PBEsol run on Ge3Si3N8 in R3, -1.5% biaxial strain in the (0001) plane (remark: without LO-TO splitting) finished: ω_max(Γ) = 926 cm-1
PBEsol run on trigonal SrZn2As2 in P-3m1 (remark: without LO-TO splitting) finished: ω_max(Γ) = 197 cm-1
PBEsol run on rhombohedral NaBa2TlI6 in R3 (remark: without LO-TO splitting) finished: ω_max(Γ) = 122 cm-1
MACE-MPA-0 (machine-learned potential) run on tetragonal In4GaSb4As in I-4m2 (remark: without LO-TO splitting) finished: ω_max(Γ) = 195 cm-1
PBEsol run on B2 NiMn, -1.6% uniaxial strain along [110] (remark: without LO-TO splitting) finished: ω_max(Γ) = 264 cm-1
PBEsol run on wurtzite MgTe in P63mc (remark: without LO-TO splitting) finished: ω_max(Γ) = 261 cm-1
r²SCAN run on cubic Cs2LiAlCl6 in Fm-3m, +0.75% biaxial strain in the (111) plane (remark: without LO-TO splitting) finished: ω_max(Γ) = 327 cm-1
r2SCAN+rVV10 run on tetragonal Al2TeSe2 in I41md (remark: without LO-TO splitting) finished: ω_max(Γ) = 435 cm-1
r²SCAN run on triclinic AgPtF6 in P-1 (remark: without LO-TO splitting) finished: ω_max(Γ) = 579 cm-1
PBEsol run on rhombohedral KAlSbH in R3m, +2% biaxial strain in the (0001) plane (remark: without LO-TO splitting) finished: ω_max(Γ) = 1551 cm-1
r²SCAN run on SeO3 in Pnna (remark: without LO-TO splitting) finished: ω_max(Γ) = 766 cm-1
rVV10 run on GeSeTe in C2/m (remark: without LO-TO splitting) finished: ω_max(Γ) = 266 cm-1
r2SCAN+rVV10 run on tetragonal BaAg4Br6 in I-42m (remark: has imaginary modes; without LO-TO splitting) finished: ω_max(Γ) = 181 cm-1
PET-OMAD-S (machine-learned potential) run on Cd5S2Te3 in R-3m (remark: without LO-TO splitting) finished: ω_max(Γ) = 194 cm-1
r²SCAN run on rhombohedral Ga5PAsSb3 in R3m, on the lattice of In5PAsSb3 (remark: without LO-TO splitting) finished: ω_max(Γ) = 272 cm-1
r2SCAN+rVV10 run on orthorhombic Ba2ZnP2 in Cmc21 (remark: without LO-TO splitting) finished: ω_max(Γ) = 286 cm-1